Calculated properties

At the DD-r2SCANH level, orthorhombic Bi₂TeO₆ in Cmce, #64 shows a threshold energy for strong absorption (10 per micrometer) of 4.427 eV, a reflectance at 589 nm of 14.69 %, an index of refraction at 589 nm of 2.243, an imaginary part of the refractive index at 589 nm of 0.000, an index of refraction at 193 nm of 3.047 and an imaginary part of the refractive index at 193 nm of 0.871.
According to TASK, akimotoite (magnesium metasilicate) in R3̄, #148 (+3% biaxial strain in (112̄0), no Poisson relaxation) has a threshold energy for strong absorption (10 per micrometer) of 8.927 eV, a reflectance at 589 nm of 5.446 %, an index of refraction at 589 nm of 1.609, an imaginary part of the refractive index at 589 nm of 0.000, an index of refraction at 193 nm of 1.716 and an imaginary part of the refractive index at 193 nm of 0.000. In the lab, unstrained MgSiO3 (enstatite) shows a refractive index of 1.66 (at 589 nm, single listed value).
At the M06-HF level, SrBiO3 in P21/c (+1.5% biaxial strain in the (010) plane) shows a threshold energy for strong absorption (10 per micrometer) of 7.586 eV, a reflectance at 589 nm of 9.612 %, an index of refraction at 589 nm of 1.899, an imaginary part of the refractive index at 589 nm of 0.000, an index of refraction at 193 nm of 2.252 and an imaginary part of the refractive index at 193 nm of 0.000.
According to PBEsol, trigonal CsKGe₂Sb₂ in P3m1, #156 (keeping the CsKGe₂As₂ lattice) has a threshold energy for strong absorption (10 per micrometer) of 1.710 eV, a reflectance at 589 nm of 44.72 %, an index of refraction at 589 nm of 4.813, an imaginary part of the refractive index at 589 nm of 1.016, an index of refraction at 193 nm of 0.962 and an imaginary part of the refractive index at 193 nm of 1.889.
According to Hartree-Fock, rhombohedral LuAP (LuAlO₃) in R3m, #160 (keeping the BiAlO₃ lattice) has a threshold energy for strong absorption (10 per micrometer) of 14.55 eV, a reflectance at 589 nm of 5.415 %, an index of refraction at 589 nm of 1.607, an imaginary part of the refractive index at 589 nm of 0.000, an index of refraction at 193 nm of 1.656 and an imaginary part of the refractive index at 193 nm of 0.000. Experiment gives unstrained LuAlO3 (Pnma) a refractive index of 1.94 (298 K, Ce-activated).
At the r²SCAN level, tetragonal SnGe₂SiO₈ in P4̄, #81 shows a threshold energy for strong absorption (10 per micrometer) of 4.696 eV, a reflectance at 589 nm of 5.960 %, an index of refraction at 589 nm of 1.646, an imaginary part of the refractive index at 589 nm of 0.000, an index of refraction at 193 nm of 1.570 and an imaginary part of the refractive index at 193 nm of 0.133.
According to r²SCAN, Cs3Rb3TeSe5 in P31m (2 + 2 superlattice) has a threshold energy for strong absorption (10 per micrometer) of 3.541 eV, a reflectance at 589 nm of 11.75 %, an index of refraction at 589 nm of 2.043, an imaginary part of the refractive index at 589 nm of 0.029, an index of refraction at 193 nm of 1.336 and an imaginary part of the refractive index at 193 nm of 1.321.
At the PBEsol level, cubic silver tetracyanoborate (AgBC₄N₄) in P4̄3m, #215 (+1.6% biaxial strain in (001), no Poisson relaxation) shows a threshold energy for strong absorption (10 per micrometer) of 4.222 eV, a reflectance at 589 nm of 7.565 %, an index of refraction at 589 nm of 1.759, an imaginary part of the refractive index at 589 nm of 0.000, an index of refraction at 193 nm of 2.123 and an imaginary part of the refractive index at 193 nm of 0.108.
According to HSE03, monoclinic Lu₂TaNbO₈ in P2, #3 has a threshold energy for strong absorption (10 per micrometer) of 5.426 eV, a reflectance at 589 nm of 14.62 %, an index of refraction at 589 nm of 2.238, an imaginary part of the refractive index at 589 nm of 0.000, an index of refraction at 193 nm of 2.818 and an imaginary part of the refractive index at 193 nm of 1.014.
At the PBEsol level, tetragonal strontium orthostannate (Sr₂SnO₄) in P4₂/ncm, #138 (-1% strain applied along the [001] axis) shows a threshold energy for strong absorption (10 per micrometer) of 4.041 eV, a reflectance at 589 nm of 12.55 %, an index of refraction at 589 nm of 2.098, an imaginary part of the refractive index at 589 nm of 0.000, an index of refraction at 193 nm of 2.307 and an imaginary part of the refractive index at 193 nm of 0.914.
At the PBEsol level, tetragonal SiGe in P4̄m2, #115 (+1.5% biaxial strain in (100), no Poisson relaxation) shows a threshold energy for strong absorption (10 per micrometer) of 1.717 eV, a reflectance at 589 nm of 47.84 %, an index of refraction at 589 nm of 5.055, an imaginary part of the refractive index at 589 nm of 1.450, an index of refraction at 193 nm of 0.687 and an imaginary part of the refractive index at 193 nm of 2.505.
At the HSE06 level, Ag2GeSTe2 in Cmc21 (-1.6% uniaxial strain along [100]) shows a threshold energy for strong absorption (10 per micrometer) of 1.315 eV, a reflectance at 589 nm of 30.22 %, an index of refraction at 589 nm of 3.117, an imaginary part of the refractive index at 589 nm of 0.959, an index of refraction at 193 nm of 1.871 and an imaginary part of the refractive index at 193 nm of 1.838.
At the r²SCAN level, orthorhombic Cs₂MgMnAg₂S₄ in C222, #21 shows a threshold energy for strong absorption (10 per micrometer) of 3.335 eV, a reflectance at 589 nm of 16.20 %, an index of refraction at 589 nm of 2.347, an imaginary part of the refractive index at 589 nm of 0.000, an index of refraction at 193 nm of 1.783 and an imaginary part of the refractive index at 193 nm of 1.344.
At the MGGAC level, tetragonal magnesium acetylide (MgC₂) in P4₂/mnm, #136 (+1.6% biaxial strain parallel to (001)) shows a threshold energy for strong absorption (10 per micrometer) of 5.277 eV, a reflectance at 589 nm of 11.87 %, an index of refraction at 589 nm of 2.051, an imaginary part of the refractive index at 589 nm of 0.000, an index of refraction at 193 nm of 2.675 and an imaginary part of the refractive index at 193 nm of 0.838.
According to B1WC, chalcopyrite silver indium selenide (+2.4% strain applied along the [001] axis) has a threshold energy for strong absorption (10 per micrometer) of 2.180 eV, a reflectance at 589 nm of 24.77 %, an index of refraction at 589 nm of 2.911, an imaginary part of the refractive index at 589 nm of 0.427, an index of refraction at 193 nm of 2.335 and an imaginary part of the refractive index at 193 nm of 1.509. Experiment gives unstrained AgInSe2 (chalcopyrite, I-42d) a refractive index of 2.62 (at 10600 nm).
According to LDA, monoclinic PdGeS₃ in C2/m, #12 has a threshold energy for strong absorption (10 per micrometer) of 1.844 eV, a reflectance at 589 nm of 35.61 %, an index of refraction at 589 nm of 3.743, an imaginary part of the refractive index at 589 nm of 0.869, an index of refraction at 193 nm of 2.054 and an imaginary part of the refractive index at 193 nm of 1.763.
At the DD-RSH-CAM level, trigonal SrSbAsO₆ in P312, #149 (+3% [11̄00]/[0001] shear strain) shows a threshold energy for strong absorption (10 per micrometer) of 7.562 eV, a reflectance at 589 nm of 6.651 %, an index of refraction at 589 nm of 1.695, an imaginary part of the refractive index at 589 nm of 0.000, an index of refraction at 193 nm of 1.883 and an imaginary part of the refractive index at 193 nm of 0.000.
According to r2SCANh, monoclinic Sc₂AlGaN₄ in Pm, #6 (1:1 superlattice) has a threshold energy for strong absorption (10 per micrometer) of 4.795 eV, a reflectance at 589 nm of 17.86 %, an index of refraction at 589 nm of 2.464, an imaginary part of the refractive index at 589 nm of 0.000, an index of refraction at 193 nm of 3.218 and an imaginary part of the refractive index at 193 nm of 1.783.
At the MVS level, orthorhombic In₃Ga₅P₅As₃ in Pmm2, #25 shows a threshold energy for strong absorption (10 per micrometer) of 2.984 eV, a reflectance at 589 nm of 28.11 %, an index of refraction at 589 nm of 3.256, an imaginary part of the refractive index at 589 nm of 0.031 and an imaginary part of the refractive index at 193 nm of 2.637.
At the r²SCAN level, trigonal Pb₅CdS₃Te₃ in P3m1, #156 shows a threshold energy for strong absorption (10 per micrometer) of 1.523 eV, a reflectance at 589 nm of 52.38 %, an index of refraction at 589 nm of 5.589, an imaginary part of the refractive index at 589 nm of 1.879, an index of refraction at 193 nm of 1.192 and an imaginary part of the refractive index at 193 nm of 1.549.
At the HSE06 level, orthorhombic Lu₃ScIn₂F₁₄ in Imm2, #44 shows a threshold energy for strong absorption (10 per micrometer) of 5.550 eV, a reflectance at 589 nm of 5.846 %, an index of refraction at 589 nm of 1.638, an imaginary part of the refractive index at 589 nm of 0.000, an index of refraction at 193 nm of 1.765 and an imaginary part of the refractive index at 193 nm of 0.942.